DFT results

At the DFT-HSE06 level, CaRhIrO6 (P-31c) shows a calculated E_gap of 0.85 eV.

At the DFT-r2SCAN level, the barium gold silicide BaAu3Si2 (#12) shows a number of electrons in occupied 5p states per Ba atom of 6.0, a normalized first moment of the occupied Ba 5p projected density of states about E_F of -14.13 eV, a number of electrons in occupied 5d states per Au atom of 9.6, a normalized first moment of the occupied Au 5d projected density of states about E_F of -5.48 eV, a number of electrons in occupied 3p states per Si atom of 3.2 and a normalized first moment of the occupied Si 3p projected density of states about E_F of -4.00 eV.

At the DFT-r2SCAN level, Nb2Rh3Pt intermetallic (#65) shows a number of electrons in occupied 4d states per Nb atom of 4.0, a normalized first moment of the occupied Nb 4d projected density of states about E_F of -3.27 eV, a number of electrons in occupied 4d states per Rh atom of 8.2, a normalized first moment of the occupied Rh 4d projected density of states about E_F of -3.21 eV, a number of electrons in occupied 5d states per Pt atom of 8.8 and a normalized first moment of the occupied Pt 5d projected density of states about E_F of -4.40 eV.

According to r2SCAN+U, CaNi2(P2O7)2 (#1) has a bulk elastic modulus of 68 GPa.

At the r2SCAN shifted to the HSE06 gap level, the strontium yttrium oxide SrY2O4 (#63) shows a real part of the refractive index for E ∥ a at 589 nm of 1.95, a real part of the refractive index for E ∥ b at 589 nm of 1.94 and a real part of the refractive index for E ∥ c at 589 nm of 1.90.

At the DFT-r2SCAN level, La2Mg3Ag4 intermetallic (#64) shows a ΔH_f of -0.20 eV atom⁻¹.

At the DFT-PBEsol level, Na3In2GaO6 (P-31m) (+1% uniaxial strain along [0001]) shows a low-frequency dielectric constant of 12.9.

According to r2SCAN with HSE06 band edges, N_O in yttrium zinc oxide Y2ZnO4 (#12) (crystallographic site 4i, (x, y, z) = (0.25, 0, 0.37)) has a N_unpaired (q = +2) of 1, a N_unpaired (q = +1) of 0.00, a N_unpaired (q = 0) of 1 and a N_unpaired (q = -1) of 0.00.

At the DFT-r2SCAN level, Nb6InBi intermetallic (#200) shows a CIE L* of 79, a CIELAB a* of 2, a CIELAB b* of -1 and a chroma (C*_ab) of 3.

At the DFT-r2SCAN level, the potassium lithium barium fluoride KLiBaF4 (#63) shows a m_e* along a of 0.54 m_e, a m_e*[001] of 0.55 m_e and an electron effective mass along b of 0.75 m_e.

According to DFT-r2SCAN, TlCaP3O9 (P-6c2) has a K/G of 2.60, a v_l of 4.56 km/s, a speed of sound (transverse waves) of 2.30 km/s, a v_m of 2.58 km/s, a Debye characteristic temperature of 308 K and a κ_L,min of 0.82 W/(m·K).

At the DFT-r2SCAN level, the zinc tungsten nitride ZnWN2 (#194) (at T = 600 K) shows a v_median of heat carriers along the axis of smallest κ of 2.3 km/s and a median lifetime of heat-carrying phonons along the direction of lowest thermal conductivity of 3.0 ps.